Simulation summary

compound; space group; method; remark; magnetic moment per formula unit [μB]
MgCuGe2O6; No. 15; DFT (r2SCAN); -; 0.00
FeNb4C3; No. 194; DFT-PBE; another spin order may be lower; 1.86
C15 Rh2La; No. 227; r2SCAN0; -; 0.00
scandium chromite; No. 62; r2SCAN+U; -; 0.00